Calculated properties

r²SCAN gives Y₆ZnSi₂ (Immm) a K_0 of 60 GPa.

r²SCAN predicts that TiTa₂C₂ (C2/c) has a K_0 of 233 GPa.